{"compound": "BiTaS2Se2", "space_group": "Cm", "method": "PBE+D3(BJ)", "unit cell volume (12 atoms) [Å³]": 284.3}